At the r2SCAN level, Zr4O [R-3, rhombohedral] shows a shear modulus G of 60.4 GPa, a modulus of elasticity of 156 GPa, a Poisson's ratio σ of 0.30, a density of 6.61 g/cm^3, a bulk modulus under hydrostatic loading of 127 GPa and a universal elastic anisotropy (AU) of 0.17. According to r2SCAN, LaAu2Ga2Sn [P-3m1, trigonal] has an interband contribution to ε2 at 0.5 eV of 88, an interband contribution to ε2 at 0.75 eV of 62, an interband contribution to ε2 at 1 eV of 48, an interband contribution to ε2 at 1.25 eV of 42, an interband contribution to ε2 at 1.5 eV of 32 and an interband contribution to ε2 at 2 eV of 23. According to HSE06, a statistically disordered mixed crystal of Zn0.25Cd0.75TiO3 [R-3, rhombohedral] has a calculated band gap including spin-orbit coupling of 4.74 eV, a calculated minimum direct band gap of 4.87 eV and a calculated band-gap bowing of -0.03 eV. At the r2SCAN level, BaAgIn5 [P4/mmm, tetragonal] shows an electric field gradient (EFG) Vzz at barium nuclei of 2.02 ×10²¹ V/m², a Ba-site field-gradient asymmetry parameter of 0.00, an absolute value of eQV_zz/h at the barium nucleus of 11.5 MHz and a highest Ba NQR frequency of 5.76 MHz. According to r²SCAN+U, AgNiCoF6 [C2/c] has a convex hull distance ΔE_hull of 35 meV per atom and a density of 4.73 g/cm^3. According to r²SCAN+rVV10, Rb8O3Cl2 [C2/m] has a first-neighbor distance r(Rb–O) of 2.68 Å and a first-neighbor distance r(Rb–Cl) of 3.27 Å. According to r²SCAN+rVV10, NaTaSb2 [R-3m, rhombohedral] has a mean E_vac for a set of vacancies of 1.20 eV. At the r2SCAN level, La3ZrP5 [P63/mcm] shows an interband contribution to ε2 at 0.5 eV of 33, an interband contribution to ε2 at 0.75 eV of 11, an interband contribution to ε2 at 1 eV of 4.6, an interband contribution to ε2 at 1.25 eV of 6.0, an interband contribution to ε2 at 1.5 eV of 8.5 and an interband contribution to ε2 at 2 eV of 14. According to r²SCAN and r²SCAN+rVV10, AgMg2InSe4 [I-42m, tetragonal] has a highest linear electro-optical (Pockels) coefficient of 2.44 pm/V, a max. electro-optic FOM (n³r) of 32.5 pm/V and a maximum n³r/ε with ε along the applied field of 3.98 pm/V. According to r2SCAN, PaPuMoO6 [P-31c] has a mean atomic volume of 14.3 Å³/atom. According to HSE12s, MgZn3S2Se2 [Pmm2] (on the lattice of CdZn3S2Se2) has a ΘD (elastic) of 308.9 K. At the r²SCAN+rVV10 level, Na2PuZr2Te6 [C2/m, monoclinic] shows a largest sphere-integrated spin magnetic moment of 5.10 μB. According to r2SCAN, Ba2B5O9(OH) [P21/c, monoclinic] has a hole effective mass along the b axis of 15 m_e, a hole effective mass at 6 degrees from the crystallographic c direction of 20 m_e and a hole effective mass at 6 degrees from the direction perpendicular to the bc plane of 24 m_e. At the PBEsol level, NiZnSi [P42/mmc, tetragonal] shows a (ρλ)_ab of 7.915 10⁻¹⁶ Ω m², a ρλ along the c-axis of 8.517 10⁻¹⁶ Ω m², a Poisson's ratio (Voigt–Reuss–Hill average) of 0.329, a speed of sound (longitudinal, polycrystalline) of 5.871 km s⁻¹, a polycrystalline transverse sound velocity of 2.962 km s⁻¹ and a ΘD (elastic) of 413.5 K. According to r²SCAN+U, K2MnP2O7 [P21/c, monoclinic] has a bulk/shear modulus ratio of 1.90, a speed of sound (longitudinal) of 5.75 km s⁻¹, a shear wave velocity of 3.20 km s⁻¹, a Debye-averaged speed of sound of 3.56 km s⁻¹, a Debye temp. of 445 K and a glass limit of κ_lat of 1.2 W/m·K. According to r2SCAN, TiPd5Al [P4/mmm] has a mean atoms-in-molecules (AIM) charge on Ti of 1.59 e, a mean atoms-in-molecules (AIM) charge on Pd of -0.72 e and a mean atoms-in-molecules (AIM) charge on Al of 1.99 e.